1. CoBiO₃ (Cc): DFT-HSE06 average altermagnetic spin splitting (HSE06) 0.085 eV
2. Fe₃Co₅Ca₂Sr₆O₂₄ (P1): r2SCAN+U average QTAIM charge of Sr 1.63 e, average QTAIM charge of Ca 1.64 e, average QTAIM charge of Co 1.75 e, average QTAIM charge of Fe 1.96 e, average QTAIM charge of O -1.15 e
3. CuIr₃Ca₂Ge₄ (P4̄m2): DFT-r2SCAN nearest-neighbour bond length d(Ir–Ge) 2.45 Å, nearest-neighbour bond length d(Cu–Ge) 2.48 Å, nearest-neighbour bond length d(Ca–Ir) 3.21 Å
4. Zn₂Ba₃Si₂ (C2/m): DFT-r2SCAN V_zz(Zn) 9.75 ×10²¹ V/m², EFG asymmetry parameter η at the Zn site 0.53, magnitude of the Zn quadrupole coupling constant 28.8 MHz, highest NQR transition frequency for Zn 8.23 MHz, V_zz(Si) 2.44 ×10²¹ V/m², EFG asymmetry parameter η at the Si site 0.66
5. ZnCdS (Zn content 6.25%)/InP interface on InP(110): HSE06 + SOC (remark: this method failed a lab check: barrier for electrons) conduction band offset of InP with respect to Zn₀.₀₆₂₅Cd₀.₉₃₇₅S 0.204 eV
6. Zr₂CoN₂Se₂ (R3̄m), (0001)-oriented surface: DFT-r2SCAN VBM depth below vacuum 4.65 eV
7. HgS (I4̄3m): r2SCAN+rVV10 Pugh's ratio B/G 6.28, longitudinal wave velocity 3.09 km s⁻¹, transverse wave speed c_T 1.12 km s⁻¹, Debye velocity 1.27 km s⁻¹, Debye temperature θ_D 119 K, minimum lattice thermal conductivity κ_min 0.29 W/m-K [experiment: HgS (cinnabar, P3121): longitudinal speed of sound = 2.4 km/s, transverse speed of sound = 1.27 km/s; HgS (phase not stated): Debye temperature = 152 K (calorimetric, extrapolated to 0 K)]
8. Hg₃(SO₄)₂(OH)₂·H₂O (C2/c): r2SCAN+rVV10 second-order elastic constant C44 15.1 GPa, second-order elastic constant C55 18.8 GPa, second-order elastic constant C66 10.9 GPa, second-order elastic constant C15 4.4 GPa, second-order elastic constant C25 -4.2 GPa, second-order elastic constant C35 -3.1 GPa
9. As₃SI₇ (Cm): r2SCAN+rVV10 nearest-neighbour bond length d(As–S) 2.36 Å, nearest-neighbour bond length d(As–I) 2.66 Å
10. CoSn (Pm-3m): DFT-PBEsol density of states within about 0.2 eV of the Fermi energy 1.000 states/eV per atom, average band velocity magnitude at E_F 2.379 10⁵ m/s, spin polarization ratio near the Fermi energy -62.20 %, arithmetic mean of the Voigt and Reuss shear moduli 17.17 GPa, E_VRH 49.43 GPa, c11 150.1 GPa
11. Mo₂Ti (Cmcm): DFT-PBEsol formation enthalpy -0.14 eV per atom
12. AuAgY₂Se₄ (P6̄m2): r2SCAN+rVV10 average volume per atom 29.9 Å³ per atom
13. BeNaAsO₄ (I4̄): DFT-r2SCAN second-order elastic constant C11 137 GPa, second-order elastic constant C12 32.6 GPa, second-order elastic constant C13 44.1 GPa, second-order elastic constant C33 84.4 GPa, second-order elastic constant C44 44.2 GPa, second-order elastic constant C66 44.3 GPa
14. C₃H₁₀N₂O₂ (Pna2₁): r2SCAN+rVV10 nitrogen 2p occupation number per atom 3.7, nitrogen 2p band centre (filled states only, valence band top at zero) -5.60 eV
15. Sn₂In₃RhSc₃ (P6̄2m): DFT-PBEsol density of states within about 0.2 eV of the Fermi energy 0.366 states/eV per atom, arithmetic mean of the Voigt and Reuss shear moduli 44.31 GPa, E_VRH 113.2 GPa, c11 139.7 GPa, c12 61.35 GPa, c13 59.03 GPa
16. HgPoCl (C2/m): r2SCAN+rVV10 m_e* 0.12 m₀